r2SCAN with HSE06 band edges run on Li₂MgSi (space group P4̄3m, #215), interstitial Si, at the defect's most favorable μ limit (remark: further charges may be stable) finished: defect formation enthalpy with the Fermi energy at midgap = 3.08 eV